1. PtS2 (P63mc): G0W0@r2SCAN, with spin-orbit coupling where it matters, at 300 K m*_DOS (electrons, G0W0) 1.28 m_e